Computed values

| Compound | Symmetry | Functional | Result |
|---|---|---|---|
| tetragonal MgNb₂Pt₉ | P4/mmm | PBEsol | unit-cell volume 183.6 Å³; number of atoms in the cell 12 |
| tetragonal MgCd₄S₅ | I4̄m2 | r2SCAN+rVV10 | volume of the conventional unit cell 490.0 Å³; number of formula units Z 2 |
| tetragonal Au₅SbS₄ | P4/mmm | r2SCAN+rVV10 | unit-cell volume (Z = 1) 211.3 Å³; volume per atom 21.13 Å³ |
| Cs4IrO4 | C2/m | r2SCAN | cell volume V (18 atoms) 446.9 Å³ |